With HSE06 with spin-orbit coupling, we obtain for Na2LiSb (space group P63/mmc) a band gap by HSE06 with spin-orbit coupling of 1.13 eV and an inversion energy by HSE06 (negative if inverted) of 1.13 eV.
With HSE06 with spin-orbit coupling, we obtain for hexagonal RbAuPo (space group P6$_{3}$/mmc) a band gap by HSE06 with spin-orbit coupling of 0.71 eV.